First-principles data

| Formula | Symmetry | Theory | Result |
|---|---|---|---|
| Hf2Au2Al | Cmmm, orthorhombic | r2SCAN meta-GGA | shortest Au–Al distance 2.61 angstrom; shortest Hf–Au distance 2.90 angstrom |
| SrLaAuZn | F-43m, cubic | r2SCAN meta-GGA | shortest La–Au distance 3.28 angstrom; shortest Sr–Zn distance 3.28 angstrom |
| TaNb6W | Amm2, orthorhombic | r2SCAN meta-GGA | nearest-neighbour Nb–Nb distance 2.82 angstrom; shortest Nb–W distance 2.83 angstrom; shortest Ta–Nb distance 2.83 angstrom |
| RbBaPaSe4 | I4mm | r²SCAN+rVV10 | shortest Pa–Se distance 2.68 angstrom; shortest Ba–Se distance 3.22 angstrom; shortest Rb–Se distance 3.27 angstrom |